First-principles data

crystal	space group	theory	transmittance of daylight through a film 10 nm thick [%]	plasmonic quality −ε1/ε2 at 633 nm	reflectance at 633 nm [%]	contrast of the reflectance between polarisations at 633 nm [points]	mean ε2 of the transitions between bands from 800 to 2500 nm	mean absorption of a small sphere in water from 700 to 1350 nm [μm² per μm³]
SrMgSn	Pnma	r2SCAN meta-GGA	15	0.00	53	6	3.9	1.25